Computed values

crystal & symmetry & method & result \\
\hline
cubic TiCuAuZn & F-43m & r²SCAN & absorption of a small sphere in water (400 to 700 nm) 15 μm²/μm³; absorption of a small sphere in water (700 to 1350 nm) 6.0 μm²/μm³ \\
monoclinic Ba7SrAu3 & Cm & r2SCAN+rVV10 & states at Fermi level with spin-orbit coupling 0.74 per eV per atom \\